Simulation summary

crystal	symmetry	case	method	remark	result
zircon (ZrSiO₄)	-	nearest-neighbor V_O–V_Si pair	hybrid DFT (HSE06)	the host may rearrange around v_O–v_Si(+1); v_O–v_Si can rearrange into a lower defect	spin magnetic moment in the +1 charge state 1 Bohr magnetons
hafnia (HfO₂)	Pca2₁	nearest-neighbor V_Hf–Hᵢ pair	hybrid DFT (HSE06)	the host may rearrange around v_Hf–H_i(0)	spin magnetic moment in the 0 charge state 1 Bohr magnetons
sinoite (disilicon dinitride oxide)	-	nearest-neighbor B_Si–P_Si pair	hybrid DFT (HSE06)	-	spin magnetic moment in the +1 charge state 1 Bohr magnetons; spin magnetic moment in the 0 charge state 0 Bohr magnetons; spin magnetic moment in the -2 charge state 0 Bohr magnetons
rhombohedral LAO	-	nearest-neighbor Sr_La–V_O pair	hybrid DFT (HSE06)	a level of Sr_La–v_O may be missing	spin magnetic moment in the +1 charge state 0 Bohr magnetons; spin magnetic moment in the 0 charge state 1 Bohr magnetons; spin magnetic moment in the -1 charge state 0 Bohr magnetons
alpha-quartz SiO2	P3221	C on O's site next to N on O's site	hybrid DFT (HSE06)	C_O–N_O(-1) has rearranged away from the named sites; C_O–N_O(-1) may not be converged	spin magnetic moment in the -1 charge state 0 Bohr magnetons
bixbyite indium(III) oxide	Ia3̄	nearest-neighbor Mg_In–Si_In pair	hybrid DFT (HSE06)	the host may rearrange around Mg_In–Si_In(+2)	spin magnetic moment in the +2 charge state 2 Bohr magnetons
zinc-blende gallium arsenide	-	nearest-neighbor B_Ga–Mg_Ga pair	hybrid DFT (HSE06)	-	spin magnetic moment in the -1 charge state 0 Bohr magnetons